First-principles data

- GeAs2S6 in R3: hybrid DFT (HSE06) p-type Fermi surface complexity factor calculated with the HSE06 hybrid functional 6.0, minimum effective mass of holes over all directions at the HSE06 level 1.47 m_0, largest principal hole effective mass (HSE06) 2.07 m_0, smallest HSE06 direct gap between the top two valence bands near the band edge 0.35 eV, assured hole Fermi surface complexity factor (HSE06) 5.7, assured hole density-of-states effective mass (HSE06) 4.60 m_0